| Compound | Space group | Method | Result |
|---|---|---|---|
| La5TeS4 | Immm | r2SCAN+rVV10 | interband ε2 (3 eV) 2.0; interband ε2 (5 eV) 5.6 |
| hexagonal Ga3La2Si | No. 187 | r2SCAN meta-GGA | interband ε2 (0.5 eV) 3.8; interband ε2 (0.75 eV) 5.6; interband ε2 (1 eV) 17; interband ε2 (1.25 eV) 24; interband ε2 (1.5 eV) 29; interband ε2 (2 eV) 19 |
| monoclinic Ga2AuPd8 | No. 12 | r2SCAN meta-GGA | interband ε2 (3 eV) 10; interband ε2 (5 eV) 5.4 |
| tetragonal AlNiFe2 | No. 123 | r2SCAN meta-GGA | interband ε2 (0.5 eV) 57; interband ε2 (0.75 eV) 55; interband ε2 (1 eV) 38; interband ε2 (1.25 eV) 35; interband ε2 (1.5 eV) 31; interband ε2 (2 eV) 16 |
| SrMgPdGe2 | I-4m2 | r2SCAN meta-GGA | interband ε2 (3 eV) 13; interband ε2 (5 eV) 8.7 |
| ScFePH | P4/nmm | r2SCAN meta-GGA | interband ε2 (0.5 eV) 38; interband ε2 (0.75 eV) 28; interband ε2 (1 eV) 30; interband ε2 (1.25 eV) 31; interband ε2 (1.5 eV) 26; interband ε2 (2 eV) 17 |
| orthorhombic SnAu2Ag3 | No. 70 | r2SCAN meta-GGA | interband ε2 (3 eV) 6.7; interband ε2 (5 eV) 4.4 |
| tetragonal Ba5Ge3 | No. 130 | r2SCAN meta-GGA | interband ε2 (3 eV) 11; interband ε2 (5 eV) 5.2 |
| orthorhombic Ni2Y5Se2 | No. 64 | r2SCAN meta-GGA | interband ε2 (3 eV) 9.8; interband ε2 (5 eV) 7.6 |
| TaNb2MoCo2 | Fmm2 | r2SCAN meta-GGA | interband ε2 (0.5 eV) 115; interband ε2 (0.75 eV) 68; interband ε2 (1 eV) 53; interband ε2 (1.25 eV) 45; interband ε2 (1.5 eV) 43; interband ε2 (2 eV) 35 |
| monoclinic GaIn2Y2 | No. 12 | r2SCAN meta-GGA | interband ε2 (3 eV) 15; interband ε2 (5 eV) 8.4 |
| tetragonal Zn3V2 | No. 139 | r2SCAN meta-GGA | interband ε2 (3 eV) 21; interband ε2 (5 eV) 7.4 |